r2SCAN meta-GGA run on BaAsF5 in P-1 finished: elastic constant (C44) = 15.9 GPa, elastic constant (C55) = 16.3 GPa, elastic constant (C66) = 20.5 GPa, elastic constant (C14) = 0.9 GPa, elastic constant (C15) = -5.6 GPa, elastic constant (C16) = 0.3 GPa